DFT results

intermetallic MoNiAl2 in #225, biaxial ε∥ = +2%, (001) plane; EAM (force field); lowest ω_opt(Γ) (< 0 if imaginary): 163.0 cm⁻¹
La4Cu4O4Se3S in P4mm; DFT-r2SCAN; E above hull: 0.0 meV/atom; cohesive energy of the solid: 5.56 eV per atom; crystal density: 6.64 g/cc
intermetallic MgTiPt6 (111) surface in #225, slab: large; RPBE; E_ads(H) from RPBE: -0.56 eV; OH adsorption energy (RPBE): -0.65 eV; E_ads(H) − E_ads(OH) (RPBE): 0.08 eV
bismuth scandium sulfide (Bi3ScS6) in #148, electron transport; HSE06 + SOC; Seebeck coefficient (1e+18 cm⁻³ doping, 300 K): -606 μV/K; Seebeck coefficient (1e+19 cm⁻³ doping, 300 K): -408 μV/K; Seebeck coefficient (1e+20 cm⁻³ doping, 300 K): -216 μV/K; Seebeck coefficient (1e+21 cm⁻³ doping, 300 K): -45 μV/K